r2SCAN predicts that Ba3Ag4Zn2 (space group C2/m) has a unit cell volume of 527.0 Å³, a number of formula units Z of 2 and a volume per atom of 29.28 Å³. revPBE+D3 gives Na2Mg(CO3)2 (space group R-3, No. 148) a cell volume V (hexagonal axes, 33 atoms) of 350.5 Å³. PBEsol gives Mg3Cd2O5 (space group Immm, No. 71) a conventional cell volume of 217.3 Å³ and a number of formula units Z of 2. r2SCAN predicts that Ni3PdC (space group Pm-3m) has a volume of the unit cell (5 atoms) of 53.50 Å³. r2SCAN+rVV10 gives TlSeO3F (space group P-1, No. 2) a unit cell volume (12 atoms) of 202.4 Å³ and a volume per atom of 16.87 Å³. PBEsol predicts that LaGe3 (space group Pm-3m, No. 221) has a unit cell volume (Z = 1) of 83.89 Å³. r2SCAN predicts that MgNi (space group P4/mmm, No. 123) has a cell volume V (Z = 1) of 27.34 Å³. r2SCAN predicts that TaNb3B4 (space group Pmm2, No. 25) has a conventional cell volume of 90.96 Å³ and a number of formula units Z of 1. r2SCAN gives YMn2BC (space group Cm, No. 8) a volume of the unit cell of 245.6 Å³ and a number of formula units Z of 4. r2SCAN predicts that GaAlBP3 (space group P1) has a unit cell volume (Z = 1) of 103.0 Å³ and a volume per atom of 17.17 Å³. r2SCAN predicts that Tm2SiO5 (space group P21/c, No. 14) has a unit cell volume (Z = 4) of 385.9 Å³. MACE-MPA-0 (machine-learned potential) gives MoTaN2 (space group P-6m2, No. 187) a conventional cell volume (4 atoms) of 42.46 Å³. r2SCAN+U predicts that TaMoO4 (space group Cmmm, No. 65) has a cell volume V of 143.9 Å³ and a number of formula units Z of 2. r2SCAN predicts that TiC (space group P-6m2, No. 187) has a unit cell volume of 21.59 Å³ and a number of formula units Z of 1. r2SCAN+rVV10 predicts that CmOI (space group Pmmn, No. 59) has a unit cell volume (6 atoms) of 170.2 Å³. PET-MAD-S 1.6 (machine-learned potential) predicts that HfZr3Si2Ge2 (space group Pm, No. 6) has a unit cell volume (8 atoms) of 144.8 Å³. r2SCAN predicts that InPbSb (space group P63mc, No. 186) has a unit cell volume (6 atoms) of 191.7 Å³. r2SCAN predicts that NaTiNi2 (space group Fm-3m) has a volume of the conventional unit cell (16 atoms) of 221.4 Å³. GFN1-xTB (tight binding) gives Ge3Si (space group Cm, No. 8) a unit cell volume of 570.0 Å³ and a number of formula units Z of 6. r2SCAN+D3(BJ) predicts that CaMgSi (space group P4/nmm) has a cell volume V (Z = 2) of 136.9 Å³. MACE-MPA-0 (machine-learned potential) gives LuTiSi (space group P4/nmm, No. 129) a unit cell volume (Z = 2) of 116.0 Å³ and a volume per atom of 19.33 Å³. PET-OMAD-S (machine-learned potential) predicts that WTi3N4 (space group P-3m1, No. 164) has a cell volume of 76.78 Å³ and a number of atoms in the cell of 8. HSE06 predicts that Ga2HfSe4 (space group P3m1, No. 156) has a cell volume V of 197.9 Å³, a number of atoms in the cell of 7 and a volume per atom of 28.27 Å³. r2SCAN gives Mg12C15H16Br24 (space group P3, No. 143) a cell volume V of 1244 Å³ and a number of atoms in the cell of 67. r2SCAN gives NaSrPaZrO6 (space group P-1, No. 2) a volume of the conventional unit cell (Z = 2) of 286.6 Å³. PBEsol predicts that Li2SiSe2S (space group Cmc21, No. 36) has a volume of the conventional unit cell (Z = 4) of 513.5 Å³ and a volume per atom of 21.39 Å³. HSE06 predicts that La2S2Te (space group Immm, No. 71) has a unit cell volume of 358.8 Å³ and a number of atoms in the cell of 10. r2SCAN+rVV10 gives Au3InSb (space group P-6m2, No. 187) a volume of the conventional unit cell (Z = 1) of 109.4 Å³. r2SCAN gives Rb2Cu2US4 (space group C2/m, No. 12) a unit cell volume (Z = 2) of 425.5 Å³ and a volume per atom of 23.64 Å³. r2SCAN gives Nb4N5 (space group Immm, No. 71) a volume of the unit cell (Z = 2) of 191.3 Å³. PET-OMAD-S (machine-learned potential) predicts that Zr6C2PN (space group R3) has a unit-cell volume (hexagonal axes) of 478.0 Å³ and a number of atoms in the cell of 30. MACE-MPA-0 (machine-learned potential) gives ErNi4Ag (space group F-43m, No. 216) a unit cell volume of 336.1 Å³ and a number of atoms in the cell of 24.